Calculated properties

1. full-Heusler YPd₂Pb: r2SCAN meta-GGA isochoric heat capacity (50 K) 60.4 J/(mol K), isochoric heat capacity (100 K) 85.6 J/(mol K), isochoric heat capacity (200 K) 95.6 J/(mol K), isochoric heat capacity (298 K) 98.0 J/(mol K), isochoric heat capacity (600 K) 99.2 J/(mol K), isochoric heat capacity (1000 K) 99.6 J/(mol K)